Simulation summary

Mn3Pd in P-4m2, (100) surface
functional: DFT-r2SCAN
surface energy: 1.7 J/m2

Nd2NiRu in P21/m, (20-1) surface, no spin
functional: DFT-r2SCAN
surface energy: 1.0 J/m2

(100)-oriented Ge2ON2 surface in Cmc21, outermost layer a half layer of O, subsurface Ge
functional: DFT-r2SCAN
surface energy: 2.0 J/m2

(11-20)-oriented Sr2CN2F2 surface in P-3m1, 4.0 Å slab
functional: SevenNet-l3i5+D3(BJ) (machine-learned potential)
surface energy: 0.6 J/m2

(123)-oriented Ti5Rh6Al surface in Immm
functional: DFT (LDA)
surface energy: 2.1 J/m2

neodymium phosphide (NdP) in Fm-3m, (111) slab, outermost layer a half layer of Nd, subsurface P
functional: DFT-r2SCAN
surface energy: 1.8 J/m2

(110)-oriented Ca2ZrTiGe2O10 surface in P-1
functional: DFT-r2SCAN
surface energy: 0.8 J/m2

Cu2CdSiS4 in Pc, (011) surface
functional: DFT-r2SCAN
remark: may be polar
surface energy: 0.4 J/m2